Calculated properties

When the (101) surface of Sc6Rh2In in Immm is calculated with DFT (r2SCAN), the WF is 3.91 eV.
We ran DFT (r2SCAN) on the (11-20) face of intermetallic Ru2Co in P-6m2, #187 (thickness t = 4.0 Å) and found that its WF is 4.29 eV.
We ran DFT (r2SCAN) on the (10-14) face of intermetallic Ti2Co3Sn in P-3m1, #164 and found that its WF is 4.47 eV.
We ran DFT (r2SCAN) on the (021) face of vanadium aluminum germanide (V2Al5Ge5) in Cmcm, #63 (terminated by half a layer of Ge over Al and Al) and found that its WF is 4.40 eV.
When the (211) surface of Mg10Ir19B16 in I-43m (ending in 2 B over Mg6Ir2) is calculated with DFT (r2SCAN), the WF is 4.15 eV.
We ran DFT (r2SCAN) on the (0001) face of barium scandium tantalum oxide (Ba3Sc2TaO9) in P-3m1, #164 (terminated by half a layer of Sc over BaO3) and found that its WF is 3.65 eV.
When the (001) face of intermetallic Sr2AuAl7 in P4mm, #99 (terminated by Sr over Al) is calculated with DFT (r2SCAN), the WF is 2.10 eV.
When the (100) face of intermetallic ScV2Al20 in Fd-3m, #227 (terminated by 2 Al over 4 Al (out of ScAl4) and 2 Al) is calculated with DFT (r2SCAN), the WF is 4.57 eV.
When the (011) face of intermetallic ZrVMo in Imma, #74 is calculated with DFT (r2SCAN), the WF is 2.99 eV.
When the (110) surface of ScB12 in Fm-3m (ending in half a plane of ScB2 over 5 B) is calculated with DFT (r2SCAN), the WF is 4.00 eV.
We ran DFT (r2SCAN) on the (110) face of zirconium tantalum nitride (Zr3Ta3N) in Fd-3m, #227 (terminated by 2 Zr over TaN) and found that its WF is 3.54 eV.
When the (010) face of Sc5SiS5 in C2/m, #12 (terminated by Sc5SiS5 over Sc5SiS5) is calculated with DFT (r2SCAN), the WF is 3.80 eV.